{"compound": "ZnInSb", "space_group": "Pnma", "method": "r2SCAN+rVV10", "optical absorption per unit volume of a small spherical particle in water between 400 and 700 nm [μm²/μm³]": 6.3, "optical absorption per unit volume of a small spherical particle in water between 700 and 1350 nm [μm²/μm³]": 1.7}
{"compound": "awaruite (Ni3Fe)", "method": "DFT (r2SCAN)", "optical absorption per unit volume of a small spherical particle in water between 400 and 700 nm [μm²/μm³]": 11, "optical absorption per unit volume of a small spherical particle in water between 700 and 1350 nm [μm²/μm³]": 4.0}
{"compound": "PtIr5Mg2B2", "space_group": "P4/mbm", "method": "DFT (r2SCAN)", "optical absorption per unit volume of a small spherical particle in water between 400 and 700 nm [μm²/μm³]": 14, "optical absorption per unit volume of a small spherical particle in water between 700 and 1350 nm [μm²/μm³]": 4.1}
{"compound": "alpha-tin", "space_group": "Fd-3m", "method": "DFT (r2SCAN)", "optical absorption per unit volume of a small spherical particle in water between 400 and 700 nm [μm²/μm³]": 9.2, "optical absorption per unit volume of a small spherical particle in water between 700 and 1350 nm [μm²/μm³]": 3.4}
{"compound": "Ga9HfSc2", "space_group": "P4/mmm", "method": "DFT (r2SCAN)", "optical absorption per unit volume of a small spherical particle in water between 400 and 700 nm [μm²/μm³]": 10, "optical absorption per unit volume of a small spherical particle in water between 700 and 1350 nm [μm²/μm³]": 4.4}
{"compound": "SrRhPtGa2", "space_group": "P4/nmm", "method": "DFT (r2SCAN)", "optical absorption per unit volume of a small spherical particle in water between 400 and 700 nm [μm²/μm³]": 22, "optical absorption per unit volume of a small spherical particle in water between 700 and 1350 nm [μm²/μm³]": 5.3}
{"compound": "Al5Ag6", "space_group": "Cm", "method": "DFT (r2SCAN)", "optical absorption per unit volume of a small spherical particle in water between 400 and 700 nm [μm²/μm³]": 10, "optical absorption per unit volume of a small spherical particle in water between 700 and 1350 nm [μm²/μm³]": 2.2}
{"compound": "SnLaTe", "space_group": "P4/nmm", "method": "r2SCAN+rVV10", "optical absorption per unit volume of a small spherical particle in water between 400 and 700 nm [μm²/μm³]": 18, "optical absorption per unit volume of a small spherical particle in water between 700 and 1350 nm [μm²/μm³]": 9.0}
{"compound": "B2 AuY", "method": "DFT (r2SCAN)", "optical absorption per unit volume of a small spherical particle in water between 400 and 700 nm [μm²/μm³]": 30, "optical absorption per unit volume of a small spherical particle in water between 700 and 1350 nm [μm²/μm³]": 6.5}
{"compound": "AlW4V", "space_group": "C2/m", "method": "DFT (r2SCAN)", "optical absorption per unit volume of a small spherical particle in water between 400 and 700 nm [μm²/μm³]": 8.9, "optical absorption per unit volume of a small spherical particle in water between 700 and 1350 nm [μm²/μm³]": 3.8}
{"compound": "Au2Ag3Ca", "space_group": "C2/m", "method": "DFT (r2SCAN)", "optical absorption per unit volume of a small spherical particle in water between 400 and 700 nm [μm²/μm³]": 36, "optical absorption per unit volume of a small spherical particle in water between 700 and 1350 nm [μm²/μm³]": 3.2}
{"compound": "RhRuMgSb", "space_group": "F-43m", "method": "DFT (r2SCAN)", "optical absorption per unit volume of a small spherical particle in water between 400 and 700 nm [μm²/μm³]": 15, "optical absorption per unit volume of a small spherical particle in water between 700 and 1350 nm [μm²/μm³]": 5.3}